Simulation summary

| compound | space group | case | functional | result |
|---|---|---|---|---|
| As2Cd | I4_122 | -2.25% strain along [110], no Poisson relaxation | DFT-PBEsol | frequency of the lowest Γ-point optical mode (negative values denote imaginary frequencies) 45.85 cm^-1 |
| CaC2-type C2Y | - | uniaxial [110] strain of -2% | CHGNet 0.3.0 (machine-learned potential) | frequency of the lowest Γ-point optical mode (negative values denote imaginary frequencies) 138.5 cm^-1 |
| La2Mg2Pd | I4/mmm | biaxially strained by +1.5% in the (001) plane | HSEsol | frequency of the lowest Γ-point optical mode (negative values denote imaginary frequencies) 51.37 cm^-1 |
| BaCu2Ni3 | P6/mmm | - | DFT-PBEsol | frequency of the lowest Γ-point optical mode (negative values denote imaginary frequencies) 62.03 cm^-1; phonon contribution to the basal-plane electrical resistivity at 300 K 25.09 micro-ohm cm; phonon-limited resistivity along the c axis at 300 K 18.60 micro-ohm cm; electron-phonon coupling constant λ 0.130; mean free path le of conduction electrons at 300 K 10.72 nm |
| Nb2SSeTi2 | Imma | [010]–[001] shear strain: +2.25% | r2SCAN+D3(BJ) | frequency of the lowest Γ-point optical mode (negative values denote imaginary frequencies) 71.01 cm^-1 |
| MgSi3Sr | I-4m2 | - | DFT-PBEsol | frequency of the lowest Γ-point optical mode (negative values denote imaginary frequencies) 114.5 cm^-1; phonon contribution to the basal-plane electrical resistivity at 300 K 37.21 micro-ohm cm; phonon-limited resistivity along the c axis at 300 K 44.90 micro-ohm cm; electron-phonon coupling constant λ 0.723; mean free path le of conduction electrons at 300 K 4.842 nm |
| Ag2TlPO4 | I-42m | on the lattice of Na2TlPO4 | HSEsol | frequency of the lowest Γ-point optical mode (negative values denote imaginary frequencies) -28.57 cm^-1 |
| KNbO6Sc2 | R3 | - | DFT-PBEsol | frequency of the lowest Γ-point optical mode (negative values denote imaginary frequencies) 123.3 cm^-1; mean electronic dielectric constant ε∞ 4.609; directionally averaged long-wavelength refractive index 2.147; Δn (ne − no) -0.065 |
| ordered Si0.5Ge0.375Sn0.125 | Cm | - | PET-OMAD-S (machine-learned potential) | frequency of the lowest Γ-point optical mode (negative values denote imaginary frequencies) 39.36 cm^-1 |
| RbAu3Si | R3m | +1.5% biaxial strain in the (11-20) plane | DFT-PBEsol | frequency of the lowest Γ-point optical mode (negative values denote imaginary frequencies) 12.47 cm^-1 |
| CdHgSTe | P3m1 | biaxially strained by +1% in the (11-20) plane | PET-MAD-S 1.6 (machine-learned potential) | frequency of the lowest Γ-point optical mode (negative values denote imaginary frequencies) 28.97 cm^-1 |
| Ca6S6Se2Sn | Fm-3m | - | DFT (r2SCAN) | frequency of the lowest Γ-point optical mode (negative values denote imaginary frequencies) 91.69 cm^-1 |
| CaAl2Cu4 | I4/mmm | - | DFT-PBEsol | frequency of the lowest Γ-point optical mode (negative values denote imaginary frequencies) 99.37 cm^-1; phonon contribution to the basal-plane electrical resistivity at 300 K 8.641 micro-ohm cm; phonon-limited resistivity along the c axis at 300 K 12.74 micro-ohm cm; electron-phonon coupling constant λ 0.271; mean free path le of conduction electrons at 300 K 13.32 nm |
| B19 MoRh | - | uniaxial [010] strain of +1.2% | hybrid DFT (HSE06) | frequency of the lowest Γ-point optical mode (negative values denote imaginary frequencies) -91.21 cm^-1 |
| AgBa2LiSb2 | P-6m2 | - | DFT-PBEsol | frequency of the lowest Γ-point optical mode (negative values denote imaginary frequencies) 55.73 cm^-1 |
| Ni2O4Sn | Fd-3m | with the lattice vectors of Ni2GeO4 | DFT-PBEsol | frequency of the lowest Γ-point optical mode (negative values denote imaginary frequencies) 127.5 cm^-1 |
| TiHfC2 | R-3m | - | DFT (r2SCAN) | frequency of the lowest Γ-point optical mode (negative values denote imaginary frequencies) 194.3 cm^-1; phonon contribution to the basal-plane electrical resistivity at 300 K 14.37 micro-ohm cm; phonon-limited resistivity along the c axis at 300 K 13.11 micro-ohm cm; electron-phonon coupling constant λ 0.216; mean free path le of conduction electrons at 300 K 20.46 nm |
| IrNi2Y3 | P4/mmm | - | MACE-MPA-0 (machine-learned potential) | frequency of the lowest Γ-point optical mode (negative values denote imaginary frequencies) 51.45 cm^-1 |
| C4Mo2SiTa | P3m1 | - | hybrid DFT (HSE06) | frequency of the lowest Γ-point optical mode (negative values denote imaginary frequencies) 95.20 cm^-1 |
| CGaZr2 MAX phase | - | - | DFT-PBEsol | frequency of the lowest Γ-point optical mode (negative values denote imaginary frequencies) 67.00 cm^-1; phonon contribution to the basal-plane electrical resistivity at 300 K 17.84 micro-ohm cm; phonon-limited resistivity along the c axis at 300 K 102.3 micro-ohm cm; electron-phonon coupling constant λ 0.328; mean free path le of conduction electrons at 300 K 8.201 nm |
| N6TaTi2Zr3 | P-3m1 | - | DFT-PBEsol | frequency of the lowest Γ-point optical mode (negative values denote imaginary frequencies) 89.95 cm^-1 |
| HfZrN2O | I4mm | - | DFT-PBEsol | frequency of the lowest Γ-point optical mode (negative values denote imaginary frequencies) 167.6 cm^-1; mean electronic dielectric constant ε∞ 5.670; directionally averaged long-wavelength refractive index 2.381 |
| Sc2NiZn | Fm-3m | - | DFT-PBEsol | frequency of the lowest Γ-point optical mode (negative values denote imaginary frequencies) 75.74 cm^-1; electron-phonon coupling constant λ 0.435; mean free path le of conduction electrons at 300 K 4.123 nm |
| gamma-InSe | - | - | HSE06+D3 | frequency of the lowest Γ-point optical mode (negative values denote imaginary frequencies) 39.64 cm^-1 |